r2SCAN+rVV10 run on trigonal boria-type B2O3 (01−11) with a Tl (0001) overlayer finished: interfacial separation = 2.89 Å